optB86b-vdW predicts that Pt3Se4 in R-3m has a volume of the conventional unit cell (hexagonal axes, 21 atoms) of 421.5 Å³.

AM05 predicts that K2CuFeF6 in P4/mmm has a volume of the unit cell (10 atoms) of 140.0 Å³ and a volume per atom of 14.00 Å³.

PBEsol gives Nb5As in Cmmm a unit cell volume (12 atoms) of 202.9 Å³.

r2SCAN gives Fe2Pd7Pt2 in P-1 a volume of the unit cell (Z = 1) of 160.8 Å³ and a volume per atom of 14.62 Å³.

PET-OMat-S (machine-learned potential) gives Ru2Pt2PdMn2Ni in C2/m a unit cell volume of 222.9 Å³ and a number of atoms in the cell of 16.

r2SCAN predicts that SrAuBi in P-6m2 has a unit cell volume (Z = 1) of 91.98 Å³.

r2SCAN gives TaNb2VN4 in Pmm2 a volume of the unit cell of 82.37 Å³ and a number of formula units Z of 1.

r2SCAN+rVV10 gives InC2O4Br3 in C2/m a cell volume V (40 atoms) of 897.6 Å³ and a volume per atom of 22.44 Å³.

r2SCAN+SOC predicts that Ti2Se in P63/mmc has a unit cell volume of 105.3 Å³ and a number of atoms in the cell of 6.

r2SCAN gives Mg6RhIr in Pmm2 a unit-cell volume (Z = 1) of 137.4 Å³.

PBEsol gives GaAlBi2 in P-4m2 a cell volume of 127.4 Å³ and a number of atoms in the cell of 4.

GFN1-xTB (tight binding) gives Th2S3-type Ti2O3 in Pnma a conventional cell volume of 176.5 Å³ and a number of atoms in the cell of 20.

PET-OMat-S (machine-learned potential) gives Sr2SeH2 in C2/m a unit cell volume (Z = 2) of 205.4 Å³.

r2SCAN+rVV10 predicts that C24H20BRb in I-42m has a conventional cell volume of 967.8 Å³, a number of atoms in the cell of 92 and a volume per atom of 10.52 Å³.

r2SCAN predicts that Ti7N8 in P-43m has a unit-cell volume of 600.6 Å³ and a number of atoms in the cell of 60.

EAM (force field) predicts that TaMo5 in Cmmm has a cell volume (12 atoms) of 191.3 Å³ and a volume per atom of 15.94 Å³.

r2SCAN gives Rb2Po in I4/mmm a volume of the unit cell (6 atoms) of 333.4 Å³.

HSE06 predicts that Ba2BiInS5 in Cmc21 has a volume of the unit cell of 995.4 Å³ and a number of atoms in the cell of 36.

r2SCAN+rVV10 predicts that NaMn2SbS in I41md has a unit cell volume (Z = 4) of 458.6 Å³.

MACE-MPA-0 (machine-learned potential) gives Fe3Au in Pm-3m a unit cell volume (4 atoms) of 54.08 Å³ and a volume per atom of 13.52 Å³.

r2SCAN gives RbAu2As in I41/amd a conventional cell volume of 537.3 Å³, a number of atoms in the cell of 16 and a volume per atom of 33.58 Å³.

PBE predicts that ScAlN2 in P-4m2 has a volume of the unit cell of 50.26 Å³ and a number of formula units Z of 1.

PET-OMAD-S (machine-learned potential) predicts that Li2TiWO6 in R3 has a unit cell volume (hexagonal axes) of 298.5 Å³ and a number of atoms in the cell of 30.

vdW-DF3-opt2 predicts that Zn2P2Se6 in R-3 has a cell volume (hexagonal axes) of 678.0 Å³, a number of atoms in the cell of 30 and a volume per atom of 22.60 Å³.

r2SCAN gives PbCu(AsO4)(OH) in Pnma a cell volume (Z = 4) of 431.6 Å³ and a volume per atom of 11.99 Å³.

r2SCAN+rVV10 predicts that Bi2NbO4(AsO4) in I-4 has a unit-cell volume (Z = 2) of 310.1 Å³ and a volume per atom of 12.92 Å³.

r2SCAN gives Hf2RuPd in Fm-3m a cell volume V (Z = 4) of 279.9 Å³.

PBEsol gives CoNi2Hg in P4/mmm a volume of the unit cell (Z = 1) of 51.12 Å³ and a volume per atom of 12.78 Å³.

MACE-MPA-0 (machine-learned potential) predicts that HfTi2N3 in P21/m has a cell volume V of 124.2 Å³ and a number of atoms in the cell of 12.

PBEsol predicts that MoZnInF6 in P312 has a unit cell volume of 151.8 Å³ and a number of atoms in the cell of 9.

LDA predicts that cubic perovskite SrFeO3 in Pm-3m has a unit cell volume of 52.67 Å³ and a number of atoms in the cell of 5.

r2SCAN gives Fe3Ga2Si2 in I4/mmm a unit cell volume of 165.6 Å³ and a number of atoms in the cell of 14.